Calculated properties

Compound & Space group & Method & Result \\
\hline
SnGe2SiO8 & Pm, monoclinic & PBE & volume of the unit cell (12 atoms) 121.6 Å³ \\
NbCo4Ga3 & R-3m & r2SCAN & unit-cell volume (hexagonal axes, Z = 3) 296.6 Å³ \\